Simulation summary

At the DFT-r2SCAN level, Nb4CuInC2 in P-6m2 shows a volume per atom of 14.8 Å3/atom.

At the AM05 level, CuLa2LiO2Se2 in P-4m2 shows a mean clamped-ion dielectric constant of 7.010, an orientationally averaged refractive index in the long-wavelength limit of 2.648 and an extraordinary minus ordinary refractive index of -0.168.

At the r²SCAN+rVV10 level, tetragonal TiAl(101) on orthorhombic ThS2(001), lattice match 2 shows a minimum atom–atom distance between film and substrate of 2.38 Å and an interface dipole of 0.762 eV.

According to DFT-r2SCAN, the (001) surface of Sr2IrSi3 in Fmmm (ending in 2 Sr over 2 Si) has a work function of 2.20 eV.

At the r²SCAN + SOC level, holes in LaAgO2 in R-3m shows a thermopower S with 1e+18 carriers/cm³ at 900 K of 911 uV/K, a thermopower S with 1e+19 carriers/cm³ at 900 K of 713 uV/K, a thermopower S with 1e+20 carriers/cm³ at 900 K of 515 uV/K and a thermopower S with 1e+21 carriers/cm³ at 900 K of 319 uV/K.

According to DFT-r2SCAN, Pt2MgY in P4/mmm has a N(EF) with SOC of 0.42 per eV per atom and a cohesive energy including spin-orbit coupling of 5.01 eV/atom.

According to r²SCAN + SOC, ReWScO8 in P3m1 has a r2SCAN Eg w/ SOC of 3.58 eV.

According to DFT-r2SCAN, CuPtNi in P4/nmm has a N(EF) with SOC of 0.59 per eV per atom and a cohesive energy including spin-orbit coupling of 4.62 eV/atom.